Simulation summary

| compound | symmetry | case | method | result |
|---|---|---|---|---|
| ordered K0.5Li0.5CeSe2 | Cmcm, no. 63 | - | r²SCAN+rVV10 | formation energy per atom -1.96 eV atom⁻¹ |
| Sr3In2Ge3O12 | Ia-3d | at 600 K | r2SCAN meta-GGA | frequency at which the normalised accumulated lattice thermal conductivity for 100 nm crystallites reaches 50% 64 cm^-1; frequency at which the normalised accumulated lattice thermal conductivity for 100 nm crystallites reaches 90% 176 cm^-1 |
| MoP | P-6m2 | +2% biaxial strain in the (11-20) plane | HSE06 hybrid DFT | DOS within ~0.2 eV of EF 0.293 states/eV per atom; average vF 7.783 10⁵ m/s; E_strain 18.53 meV/atom; average in-plane stress (tensile positive) 10.30 GPa |
| CaMgVF6 | P-31c | - | r²SCAN+U | EFG tensor eigenvalue Vzz for Ca -0.25 ×10²¹ V/m²; Ca quadrupolar asymmetry parameter ηQ 0.00; magnitude of the Ca quadrupole coupling constant 0.243 MHz; Ca NQR frequency ν_NQR (highest line) 0.052 MHz; EFG tensor eigenvalue Vzz for Mg 0.38 ×10²¹ V/m²; Mg quadrupolar asymmetry parameter ηQ 0.00 |
| tarbuttite (zinc hydroxide phosphate) | - | - | r2SCAN meta-GGA | temperature coefficient of the valence band edge at 300 K (fixed lattice) 0.44 meV/K; VBM ZPR (fixed lattice) 349 meV; electron–phonon renormalisation of the valence band maximum at 300 K with fixed lattice parameters 426 meV |
| K2TlCuCl4 | Cmcm, no. 63 | - | r²SCAN+rVV10 | energy above the hull (EAH) 48 meV/atom; cohesive energy Ec 3.26 eV atom⁻¹; density 3.65 g/cc; formation energy E_f calculated with spin–orbit coupling (SOC) -1.540 eV atom⁻¹ |
| C10H12Co2N2O10 | P21/c | - | r²SCAN+rVV10 | magnetization M 0.00 Bohr magnetons per atom |
| ZnPuF5 | C2/c, no. 15 | - | r2SCAN meta-GGA | magnetization M 0.00 Bohr magnetons per atom |